r2SCAN predicts that Ag₆Au₂Sb (No. 71) has a unit cell volume (18 atoms) of 329.6 Å³.

rev-vdW-DF2 predicts that ordered Mo₀.₇₅W₀.₂₅Te₂ (No. 44) has a unit cell volume (24 atoms) of 608.9 Å³.

r2SCAN gives D019 La₃Al a unit cell volume of 247.6 Å³ and a number of atoms in the cell of 8.

PBEsol+D3(BJ) predicts that NaBC (No. 187) has a unit cell volume of 27.63 Å³, a number of atoms in the cell of 3 and a volume per atom of 9.210 Å³.

BEEF-vdW predicts that Mg₃ZrIr₄ (No. 123) has a unit cell volume (8 atoms) of 128.0 Å³ and a volume per atom of 16.00 Å³.

PBEsol predicts that SrPdZn₄ (No. 187) has a unit cell volume of 107.1 Å³ and a number of formula units Z of 1.

r2SCAN gives Hg4SeTe3 (Pmm2) a unit cell volume of 271.6 Å³ and a number of formula units Z of 1.

PBEsol gives WIrO4 (Cmmm) a unit cell volume (12 atoms) of 131.9 Å³ and a volume per atom of 10.99 Å³.

r2SCAN predicts that CuAsTe (Pnma) has a unit cell volume of 296.5 Å³ and a number of formula units Z of 4.

r2SCAN gives CaMg₅Se₆ (No. 12) a unit cell volume of 514.4 Å³ and a number of atoms in the cell of 24.

r2SCAN gives PdCdSb (No. 216) a unit cell volume (12 atoms) of 262.7 Å³ and a volume per atom of 21.89 Å³.

r2SCAN gives YTiN₂ (No. 12) a unit cell volume of 93.81 Å³ and a number of atoms in the cell of 8.

AM05 predicts that MnNbP2 (P-3m1) has a unit cell volume of 54.93 Å³ and a number of formula units Z of 1.

r2SCAN predicts that Li₂In₃SbO₈ (No. 212) has a unit cell volume (56 atoms) of 714.6 Å³.

vdW-DF3-opt2 predicts that AgSe (C2/m) has a unit cell volume of 172.2 Å³ and a number of atoms in the cell of 8.

vdW-DF2 gives olivine-type cadmium orthogermanate (No. 62) a unit cell volume (Z = 4) of 422.0 Å³ and a volume per atom of 15.07 Å³.

MACE-MPA-0 (machine-learned potential) predicts that Ag2CdZn3AlGaS8 (P1) has a unit cell volume of 350.2 Å³ and a number of atoms in the cell of 16.

PBE gives Pt3Cu3Si2 (Pmmm) a unit cell volume (Z = 1) of 108.4 Å³.

r2SCAN+rVV10 gives K3Np3SnSe8 (R-3m) a unit cell volume (hexagonal axes, Z = 3) of 1407 Å³.

r2SCAN-L predicts that Sc₂SbAsO₆ (No. 160) has a unit cell volume (hexagonal axes, 30 atoms) of 441.1 Å³.

PET-OMAD-S (machine-learned potential) predicts that GaBAs₂ (No. 160) has a unit cell volume (hexagonal axes, Z = 3) of 215.4 Å³.

LDA predicts that gray antimony (Sb) has a unit cell volume (hexagonal axes, 6 atoms) of 176.5 Å³ and a volume per atom of 29.42 Å³.

PET-OMat-S+D3(BJ) (machine-learned potential) predicts that AsSBr (No. 2) has a unit cell volume (6 atoms) of 149.6 Å³.

r2SCAN predicts that Na₂AlSi₃O₈(OH) (No. 2) has a unit cell volume of 397.4 Å³, a number of atoms in the cell of 32 and a volume per atom of 12.42 Å³.